Q: What does PBEsol give for TcZr6Te2 (P-62m, no. 189)?
A: The coherence length ξ of the defect-free superconductor is 34 nm, the λep⟨(ħω)²⟩ is 199 meV², the superconducting gap anisotropy on the Fermi surface is 35 %, the clean-limit London penetration depth is 81 nm, the logarithmic average phonon frequency ω_log is 13.3 meV and the clean-limit depairing current density is 46 MA/cm².

Task: estimate the PBEsol result for rock-salt InP (Fm-3m).
Answer: coherence length ξ of the defect-free superconductor 73 nm, λep⟨(ħω)²⟩ 303 meV², superconducting gap anisotropy on the Fermi surface 66 %, clean-limit London penetration depth 40 nm and logarithmic average phonon frequency ω_log 16.4 meV

Task: estimate the PBEsol result for Pd2LaH2 (P6/mmm, no. 191).
Answer: coherence length ξ of the defect-free superconductor 681 nm, λep⟨(ħω)²⟩ 1594 meV², superconducting gap anisotropy on the Fermi surface 90 %, clean-limit London penetration depth 44 nm and logarithmic average phonon frequency ω_log 20.0 meV

Q: What does PBEsol give for Ga4Mo2Lu (I4/mmm, no. 139)?
A: The coherence length ξ of the defect-free superconductor is 1384 nm, the λep⟨(ħω)²⟩ is 150 meV², the clean-limit London penetration depth is 54 nm and the logarithmic average phonon frequency ω_log is 16.3 meV.

Q: What does PBEsol give for 1T-RhTe2 (P-3m1, no. 164)?
A: The coherence length ξ of the defect-free superconductor is 206 nm, the λep⟨(ħω)²⟩ is 124 meV², the superconducting gap anisotropy on the Fermi surface is 42 %, the clean-limit London penetration depth is 47 nm and the logarithmic average phonon frequency ω_log is 9.8 meV.

Task: estimate the PBEsol result for HfY2N3 (Immm, no. 71).
Answer: coherence length ξ of the defect-free superconductor 2987 nm, λep⟨(ħω)²⟩ 704 meV², clean-limit London penetration depth 43 nm and logarithmic average phonon frequency ω_log 34.5 meV

Q: What does PBEsol give for L10 AlTi?
A: The coherence length ξ of the defect-free superconductor is 700 nm, the λep⟨(ħω)²⟩ is 263 meV², the superconducting gap anisotropy on the Fermi surface is 189 %, the clean-limit London penetration depth is 48 nm and the logarithmic average phonon frequency ω_log is 21.4 meV.

Task: estimate the PBEsol result for NaTl-type LiCd (Fd-3m).
Answer: coherence length ξ of the defect-free superconductor 5965 nm, λep⟨(ħω)²⟩ 163 meV², clean-limit London penetration depth 32 nm and logarithmic average phonon frequency ω_log 11.5 meV